* cubic Dy₂O₃(110)/rhombohedral RbHoO₂(101̄4) interface: r2SCAN+rVV10 with HSE06 band edges (remark: 4f levels left out) valence band offset E_v(Dy₂O₃) − E_v(RbHoO₂) -0.19 eV, conduction band offset E_c(Dy₂O₃) − E_c(RbHoO₂) 0.24 eV
* orthorhombic SiSe₂(110)/tetragonal AgAlS₂(101) interface: r2SCAN+rVV10 with HSE06 band edges valence band offset E_v(SiSe₂) − E_v(AgAlS₂) -0.33 eV, conduction band offset E_c(SiSe₂) − E_c(AgAlS₂) -0.87 eV
* P-3m1 HfS2(0001) on P-4m2 HgCdTe2(100) [zincblende (110)]: r2SCAN+rVV10 with HSE06 band edges valence band offset E_v(HfS₂) − E_v(HgCdTe₂) -1.52 eV, conduction band offset E_c(HfS₂) − E_c(HgCdTe₂) -0.11 eV
* R-3 Zn2SiO4(11-20) on Pca21 ZrO2(110): r2SCAN+rVV10 with HSE06 band edges valence band offset E_v(Zn₂SiO₄) − E_v(ZrO₂) -0.35 eV, conduction band offset E_c(Zn₂SiO₄) − E_c(ZrO₂) -1.00 eV
* Cmc21 BaZnF4(010) on R-3m CdCN2(01-12): r2SCAN+rVV10 with HSE06 band edges valence band offset E_v(BaZnF₄) − E_v(CdCN₂) -3.70 eV, conduction band offset E_c(BaZnF₄) − E_c(CdCN₂) -0.13 eV
* F-43m AlP(110) on Cmcm TlI(001): r2SCAN+rVV10 with HSE06 band edges valence band offset E_v(AlP) − E_v(TlI) 0.18 eV
* cubic MgO(100)/orthorhombic RuAs₂(101) interface: r2SCAN+rVV10 with HSE06 band edges valence band offset E_v(MgO) − E_v(RuAs₂) -1.85 eV, conduction band offset E_c(MgO) − E_c(RuAs₂) 3.85 eV
* I-43d Sc4C3(110) on P4mm BaTiO3(110): r2SCAN+rVV10 with HSE06 band edges valence band offset E_v(Sc₄C₃) − E_v(BaTiO₃) 3.62 eV, conduction band offset E_c(Sc₄C₃) − E_c(BaTiO₃) 1.31 eV
* hexagonal AlN(101̄0)/hexagonal Si₃N₄(112̄0) interface: r2SCAN+rVV10 with HSE06 band edges valence band offset E_v(AlN) − E_v(Si₃N₄) 0.485 eV, conduction band offset E_c(AlN) − E_c(Si₃N₄) 0.339 eV
* cubic InSb(110)/cubic Si(110) interface, coincidence cell 3: r2SCAN+rVV10 with HSE06 band edges valence band offset E_v(InSb) − E_v(Si) 0.279 eV, conduction band offset E_c(InSb) − E_c(Si) -0.748 eV [observed: the interface of Si with InSb: valence band offset = 0 eV (in size, (110) face, amorphous Si overlayer, photoemission), conduction band offset = 0.94 eV (Si's edge is the higher, (110) face, amorphous Si on InSb(110), photoemission)]
* cubic IrP₃(100)/cubic CsPbCl₃(100) interface: r2SCAN+rVV10 with HSE06 band edges valence band offset E_v(IrP₃) − E_v(CsPbCl₃) 0.132 eV, conduction band offset E_c(IrP₃) − E_c(CsPbCl₃) -0.725 eV
* rhombohedral MgTiO₃(101̄4)/orthorhombic OsP₂(010) interface, coincidence cell 2: r2SCAN+rVV10 with HSE06 band edges valence band offset E_v(MgTiO₃) − E_v(OsP₂) -3.03 eV, conduction band offset E_c(MgTiO₃) − E_c(OsP₂) 0.856 eV
* rhombohedral YI₃(0001)/hexagonal BN(0001) interface: r2SCAN+rVV10 with HSE06 band edges valence band offset E_v(YI₃) − E_v(BN) 0.05 eV, conduction band offset E_c(YI₃) − E_c(BN) -2.09 eV
* triclinic Ca₂V₂O₇(101)/monoclinic LuTaO₄(010) interface: r2SCAN+rVV10 with HSE06 band edges valence band offset E_v(Ca₂V₂O₇) − E_v(LuTaO₄) -0.17 eV, conduction band offset E_c(Ca₂V₂O₇) − E_c(LuTaO₄) -1.36 eV
* trigonal Tm₂O₂S(0001)/rhombohedral RbLaS₂(0001) interface: r2SCAN+rVV10 with HSE06 band edges (remark: 4f levels left out) valence band offset E_v(Tm₂O₂S) − E_v(RbLaS₂) -2.84 eV, conduction band offset E_c(Tm₂O₂S) − E_c(RbLaS₂) -2.14 eV
* Fd-3m ZnGa2O4(100) on Pa-3 PtP2(100): r2SCAN+rVV10 with HSE06 band edges valence band offset E_v(ZnGa₂O₄) − E_v(PtP₂) -3.58 eV, conduction band offset E_c(ZnGa₂O₄) − E_c(PtP₂) -0.919 eV
* C2/c CaGa4O7(20-1) on P63/mmc WSe2(0001): r2SCAN+rVV10 with HSE06 band edges valence band offset E_v(CaGa₄O₇) − E_v(WSe₂) -1.84 eV, conduction band offset E_c(CaGa₄O₇) − E_c(WSe₂) 1.23 eV
* P2/c YTaO4(010) on C2/c YNbO4(010): r2SCAN+rVV10 with HSE06 band edges valence band offset E_v(YTaO₄) − E_v(YNbO₄) 0.0162 eV, conduction band offset E_c(YTaO₄) − E_c(YNbO₄) 0.465 eV
* tetragonal AlInAs₂(100) [zincblende (110)]/rhombohedral InSe(0001) interface: r2SCAN+rVV10 with HSE06 band edges valence band offset E_v(AlInAs₂) − E_v(InSe) 0.459 eV, conduction band offset E_c(AlInAs₂) − E_c(InSe) 0.733 eV
* rhombohedral Sr₂NI(101̄1)/tetragonal AgAlS₂(110) interface: r2SCAN+rVV10 with HSE06 band edges valence band offset E_v(Sr₂NI) − E_v(AgAlS₂) 1.88 eV, conduction band offset E_c(Sr₂NI) − E_c(AgAlS₂) 1.49 eV
* tetragonal AlInAs₂(100) [zincblende (110)]/tetragonal ZnSnAs₂(110) interface: r2SCAN+rVV10 with HSE06 band edges (remark: not checked against measurements) valence band offset E_v(AlInAs₂) − E_v(ZnSnAs₂) -0.30 eV, conduction band offset E_c(AlInAs₂) − E_c(ZnSnAs₂) 0.45 eV
* P63/mmc InSe(0001) on P-31m InSiTe3(0001): r2SCAN+rVV10 with HSE06 band edges valence band offset E_v(InSe) − E_v(InSiTe₃) -0.187 eV, conduction band offset E_c(InSe) − E_c(InSiTe₃) 0.0619 eV
* tetragonal CuInTe₂(110)/tetragonal InGaSb₂(100) [zincblende (110)] interface: r2SCAN+rVV10 with HSE06 band edges (remark: not checked against measurements) valence band offset E_v(CuInTe₂) − E_v(InGaSb₂) -0.39 eV, conduction band offset E_c(CuInTe₂) − E_c(InGaSb₂) 0.33 eV
* I-4 Hg2GeSe4(001) on I-42d CdGeAs2(100): r2SCAN+rVV10 with HSE06 band edges valence band offset E_v(Hg₂GeSe₄) − E_v(CdGeAs₂) -1.42 eV, conduction band offset E_c(Hg₂GeSe₄) − E_c(CdGeAs₂) -0.756 eV
* I4/mmm Rb2HgO2(001) on Pm-3m Ca3SnO(110): r2SCAN+rVV10 with HSE06 band edges valence band offset E_v(Rb₂HgO₂) − E_v(Ca₃SnO) -3.10 eV, conduction band offset E_c(Rb₂HgO₂) − E_c(Ca₃SnO) 0.05 eV
* orthorhombic AlGaN₂(100) [wurtzite (11-20)]/HfO₂(210) [Pca2₁] interface: r2SCAN+rVV10 with HSE06 band edges valence band offset E_v(AlGaN₂) − E_v(HfO₂) 1.30 eV, conduction band offset E_c(AlGaN₂) − E_c(HfO₂) -0.351 eV
* tetragonal Ag₂ZnSnS₄(103)/tetragonal AgAlS₂(103) interface: r2SCAN+rVV10 with HSE06 band edges valence band offset E_v(Ag₂ZnSnS₄) − E_v(AgAlS₂) 0.531 eV, conduction band offset E_c(Ag₂ZnSnS₄) − E_c(AgAlS₂) -1.34 eV
* orthorhombic CsS(011)/orthorhombic CaSc₂O₄(001) interface: r2SCAN+rVV10 with HSE06 band edges valence band offset E_v(CsS) − E_v(CaSc₂O₄) 1.90 eV, conduction band offset E_c(CsS) − E_c(CaSc₂O₄) -0.59 eV
* cubic PbS(100)/tetragonal MgSiAs₂(001) interface: r2SCAN+rVV10 with HSE06 band edges valence band offset E_v(PbS) − E_v(MgSiAs₂) -0.0392 eV, conduction band offset E_c(PbS) − E_c(MgSiAs₂) -1.35 eV
* hexagonal LaBr₃(101̄1)/cubic Si(110) interface, coincidence cell 3: r2SCAN+rVV10 with HSE06 band edges valence band offset E_v(LaBr₃) − E_v(Si) -2.33 eV, conduction band offset E_c(LaBr₃) − E_c(Si) 0.962 eV
* cubic SiGe(110)/trigonal Si₃N₄(101̄0) interface: r2SCAN+rVV10 with HSE06 band edges valence band offset E_v(SiGe) − E_v(Si₃N₄) 2.23 eV, conduction band offset E_c(SiGe) − E_c(Si₃N₄) -2.91 eV
* cubic YPtSb(110)/cubic ZnS(110) interface: r2SCAN+rVV10 with HSE06 band edges valence band offset E_v(YPtSb) − E_v(ZnS) 2.24 eV, conduction band offset E_c(YPtSb) − E_c(ZnS) -0.52 eV